Simulation summary

Compound  Functional  Remark  Hole Schottky barrier [eV]
HfO₂ covered by crystalline Ta₃Be  r²SCAN with HSE06 band edges  a learned potential made the glass; doubtful  4.227